HfZr2TaN in P4/mmm was studied in r2SCAN meta-GGA, where its interband ε2 (0.5 eV) equals 24, its interband ε2 (0.75 eV) equals 28, its interband ε2 (1 eV) equals 29, its interband ε2 (1.25 eV) equals 35, its interband ε2 (1.5 eV) equals 32 and its interband ε2 (2 eV) equals 22.

Within r2SCAN meta-GGA, V4C2SbAs in P-6m2 is found to have a plasma frequency of 3.12 eV, a rms Fermi velocity of 3.43 ×10⁵ m/s, a resistivity times mean free path of 18.3 ×10⁻¹⁶ Ω m², a lowest plasma frequency of 2.08 eV, a highest plasma frequency of 3.53 eV and a resistivity times mean free path along best axis of 14.4 ×10⁻¹⁶ Ω m².

Ti3MgN4 in #221 was studied in r2SCAN, at 300 K with vibrations, where its volume at 300 K with vibrations by r2SCAN equals 9.60 Å³ per atom.

Within r2SCAN meta-GGA, MgLaNaTeO6 in #11 is found to have a nearest neighbours (Te–O) of 1.86 Å, a nearest neighbours (Mg–O) of 1.98 Å, a nearest neighbours (Na–O) of 2.41 Å and a nearest neighbours (La–O) of 2.44 Å.

NiV2B2 in #127 was studied in r2SCAN meta-GGA, where its unscreened plasma energy of free electrons equals 3.10 eV, its least unscreened plasma energy over polarisations equals 2.98 eV, its lowest plasmon equals 11.57 eV, its sunlight absorbed by an opaque piece equals 44 %, its daylight through a 10 nm film equals 20 % and its width of hyperbolic range equals 0.00 eV.

MoSmO4Cl in #12 was studied in r2SCAN meta-GGA, where its highest polar longitudinal frequency equals 997 cm-1.

Within r2SCAN meta-GGA, the (001) face of AlAuTa2 in #139 (outermost layer AuAl, subsurface 2 Ta) is found to have a work function of 4.60 eV.

Within r2SCAN meta-GGA, Mg3Nb2O8 in C2/m (-3% uniaxial strain along [100], other dimensions held) is found to have a median energy of the optical transitions of 8.822 eV, an energy relative to the unstrained cell of 8.522 meV/atom and a uniaxial stress, positive in tension of -7.385 GPa.

The (100) surface of La2Rh6B in Fm-3m (ending in La2Rh2 over Rh4B) was studied in r2SCAN meta-GGA, where its work function equals 2.98 eV.

Gd2Te4O11 in #15 was studied in r2SCAN meta-GGA, where its field gradient Vzz (Gd) equals -7.06 ×10²¹ V/m², its field gradient's asymmetry (Gd) equals 0.97, its quadrupole coupling size (Gd) equals 217 MHz and its highest NQR line (Gd) equals 124 MHz.

Li4CoGeO6 in C2 was studied in r2SCAN+U shifted to the HSE06 gap, where its refractive index at long wavelengths equals 2.15, its electronic permittivity equals 4.63, its refractive index at 589 nm equals 2.28, its birefringence at long wavelengths equals 0.207, its birefringence at 589 nm equals 0.272 and its Abbe number equals 11.

Al2PdCo in #123 was studied in r2SCAN meta-GGA, where its resistivity times mean free path along worst axis equals 14.6 ×10⁻¹⁶ Ω m² and its spin polarisation of current equals 43 %.

In2La6CO in #225 was studied in r2SCAN meta-GGA, where its mean Bader charge (La) equals 1.24 e, its mean Bader charge (In) equals -1.94 e, its mean Bader charge (C) equals -2.08 e and its mean Bader charge (O) equals -1.48 e.

Within r2SCAN meta-GGA, amorphous Co77Y23 (remark: a learned potential made the glass) is found to have a density of 7.20 g/cm³.

MoCaSr2O6 in #14 was studied in r2SCAN meta-GGA, where its rms displacement along one axis at 0 K (Sr) equals 0.043 Å, its rms displacement along one axis at 0 K (Ca) equals 0.044 Å, its rms displacement along one axis at 0 K (Mo) equals 0.032 Å and its rms displacement along one axis at 0 K (O) equals 0.061 Å.

Within r2SCAN meta-GGA, the (001) surface of Ti2TaSi6 in C222 (6.5 Å film) is found to have a surface energy of 2.11 J/m².

In3Co2Y2 in #12 was studied in r2SCAN meta-GGA, where its net moment equals 0.00 μB per atom.

Within r2SCAN shifted to the HSE06 gap, MgZn3O4 in Cm is found to have an onset of direct absorption at 1 per μm of 3.11 eV, a theoretical onset above band gap of 0.03 eV, an onset of direct absorption at 10 per μm of 3.85 eV, a direct absorption at 589 nm of 0.00 per μm and an efficiency of an ideal solar cell 0.5 μm thick by direct absorption of 3.4 %.

Within TASK, wolframite-type ScNbO4 in P2/c is found to have a theoretical excess of the least direct gap over the band gap in TASK of 0.09 eV.

CrMo2V2 in #63 was studied in r2SCAN meta-GGA, where its states at the Fermi level equals 0.55 per eV per atom.

CuBiSrOSe2 in #11 was studied in r2SCAN+SOC (remark: The undoped crystal's own electrons and holes change the coefficient by 10 μV/K or more up to 10¹⁸ per cm³ at 600 K and up to 10¹⁹ at 900 K, and the second set's often at heavier doping and lower temperature too. Those values, of which some even have their sign reversed, hang on the gap, and on giving electrons and holes the same relaxation time. r2SCAN usually makes a gap too narrow. HSE06 gives these bands a gap of 1.40 eV), where its undoped conductivity over relaxation time (best conducting, 600 K) equals 0.010 ×10¹⁸ per Ω m s, its undoped conductivity over relaxation time (best conducting, 900 K) equals 0.23 ×10¹⁸ per Ω m s, its undoped conductivity over relaxation time (second, 600 K) equals 0.0018 ×10¹⁸ per Ω m s, its undoped conductivity over relaxation time (second, 900 K) equals 0.039 ×10¹⁸ per Ω m s, its undoped conductivity over relaxation time (third, 600 K) equals 8.9e-05 ×10¹⁸ per Ω m s and its undoped conductivity over relaxation time (third, 900 K) equals 0.0024 ×10¹⁸ per Ω m s.

Within r2SCAN+rVV10, a film of CuAl (10-1) on YCu5 (10-10) is found to have a work of separation of 3.25 J/m², a shortest distance across of 2.34 Å and a contact potential of 0.0342 eV.

dipalladium silicide in #225 was studied in PET-OMat-S (machine-learned potential), where its energy of formation equals -0.64 eV per atom. As measured, Pd2Si (P-62m) has a formation enthalpy of -240 kJ/mol (298 K).

Y3Ga4Al7 in C2/m was studied in r2SCAN meta-GGA, where its nearest neighbours (Ga–Al) equals 2.54 Å and its nearest neighbours (Y–Ga) equals 3.04 Å.